Calculated properties

Co₂N (space group Pnnm) by DFT (r2SCAN) → unit cell volume (Z = 2) 53.35 Å³
VNbO₄ (space group C2/m) by SevenNet-l3i5 (machine-learned potential) → unit cell volume 322.7 Å³, number of formula units Z 4
La₄N₂Te₃ (space group C2/c) by DFT (r2SCAN) → unit cell volume 1052 Å³, number of formula units Z 4
LaCo₂In₂B (space group P4/mmm) by PET-OMat-S (machine-learned potential) → unit cell volume (Z = 1) 105.4 Å³
KTiS₂ (space group R3̄m) by DFT (PBE) → unit cell volume (hexagonal axes) 253.1 Å³, number of atoms in the cell 12, volume per atom 21.09 Å³
Be3ReO2(OH)N2 (space group Pm) by r2SCAN+rVV10 → unit cell volume 153.0 Å³, number of atoms in the cell 20
Ag₅CuIn₂ (space group Pmm2) by PET-OMAD-S (machine-learned potential) → unit cell volume 136.3 Å³, number of formula units Z 1
V₃ReC₃ (space group I4̄3m) by DFT (r2SCAN) → unit cell volume 556.6 Å³, number of atoms in the cell 56
Ti₂Al (space group P6₃/mmc) by EAM (force field) → unit cell volume (Z = 2) 108.5 Å³
Na2Co(CO3)2 (space group P-1) by r2SCAN+U → unit cell volume 114.5 Å³, number of formula units Z 1, volume per atom 10.41 Å³
NaAcMg₄Zn₁₂N₁₂ (space group P1) by r2SCANh → unit cell volume 362.7 Å³, number of atoms in the cell 30, volume per atom 12.09 Å³
AgIn (space group P2₁/m) by DFT (PBEsol) → unit cell volume (4 atoms) 81.21 Å³
RhAl₃ (space group P6₃/mmc) by rSCAN → unit cell volume 121.1 Å³, number of atoms in the cell 8, volume per atom 15.14 Å³
CsGaCl₄ (space group I4̄) by optB86b-vdW → unit cell volume (12 atoms) 356.6 Å³, volume per atom 29.72 Å³
FeMo₂ (space group P3̄m1) by EAM (force field) → unit cell volume (3 atoms) 43.12 Å³
Al₂Ti₂O₇ (space group C2/m) by DFT (r2SCAN) → unit cell volume 243.1 Å³, number of formula units Z 2, volume per atom 11.05 Å³
SrMgGa₂ (space group R3m) by SevenNet-l3i5 (machine-learned potential) → unit cell volume (hexagonal axes) 318.6 Å³, number of atoms in the cell 12
Ca₂AuSb (space group Fm3̄m) by PET-OMAD-S (machine-learned potential) → unit cell volume (16 atoms) 402.7 Å³
RaBe₂As₂ (space group I4/mmm) by DFT (r2SCAN) → unit cell volume 206.8 Å³, number of formula units Z 2
Zn₂Ge₃O₈ (space group C2/m) by DFT (r2SCAN) → unit cell volume 270.5 Å³, number of atoms in the cell 26
Mg₂LaSnGe (space group I4mm) by DFT (PBEsol) → unit cell volume 239.5 Å³, number of atoms in the cell 10
Fe3Pt12Al (space group P4/mmm) by PET-OMat-S (machine-learned potential) (remark: not the ground state) → unit cell volume (Z = 1) 238.9 Å³
Ir2Ga2Si (space group P-3m1) by DFT (r2SCAN) → unit cell volume 75.90 Å³, number of atoms in the cell 5
K₂MgSn (space group P6₃/m) by DFT (r2SCAN) → unit cell volume 959.5 Å³, number of atoms in the cell 24